* Ba2.25Sr0.75GeO (Pnma, no. 62), configurationally random alloy: r2SCAN+rVV10 volume 29.2 Å³ per atom